Calculated properties

crystal	symmetry	method	remark	total spin moment [μB per formula unit]
YMnCoGe2	I-4m2	GGA-PBEsol	other calculations of this phase find no net moment	2.38
PbF2	P-62c	r²SCAN	-	0.00
La4Ni2O9	C222	r²SCAN	-	0.00
Zr3N4	Pnma	r²SCANh	-	0.00
Mn2Ge3O8	P4332	r²SCAN+U+rVV10	-	0.00
MnFePt2Ni4	Pmmm	r²SCAN	another spin order may be lower	10.80
CrFeCo2	I-4m2	LDA	doubtful; another spin order may be lower	1.91
Mn2Fe2Co	Cm	vdW-DF	doubtful; another spin order may be lower	1.72
KHf4Ta2N9	C2/m	r²SCAN	-	0.00
Cs3Ti8O16	C2/m	r²SCAN	the magnetic order is undecided	0.00
Sr2VO4F	Pc	r²SCAN	-	0.00
Ti2S	Pnnm	r²SCAN	-	0.00
orthorhombic perovskite BaTiO3	-	r²SCANh	-	0.00
stannite Cu2CdSnS4	I-42m	r²SCAN+rVV10	-	0.00
Sr3WP4	Pbca	r²SCAN	-	0.00
MnCoFe6Pt2Ni6	Cm	GGA-PBEsol	another spin order may be lower	24.73
KTiF2Cl2	P4/mmm	GGA-PBEsol	another spin order may be lower	1.00
Lu2TeO6	P-31c	GGA-PBE	-	0.00
KNiHf2F11	C2/m	r²SCAN	another spin order may be lower	2.00
Ca2InN	Cmcm	GGA-PBEsol	-	0.00
Fe3Al2Si3	P-1	r²SCAN	-	0.00
Mn3Fe8AlS16	P2/m	r²SCAN	-	13.51
Fe2GeO5	P21/c	r²SCAN	-	0.00
PuPt2Si2	P4/nmm	vdW-DF2	not the ground state	5.25
ZrRhCu	Cmcm	r²SCAN	-	0.00
Co4AuSn5	P4/mmm	GGA-PBEsol	another spin order may be lower	2.18
MgBO2F	I-42m	r²SCAN	-	0.00
YGaS3	Cmc21	r²SCAN+rVV10	-	0.00
CuMnSe2	R3m	r²SCAN	-	4.03
L12 FeNi3	-	r²SCAN+D3	-	5.3
Ag2VO2(PO4)	C2/m	GGA-PBE	-	0.00
NaErO2	I41/amd	GGA-PBEsol	another spin order may be lower	3.0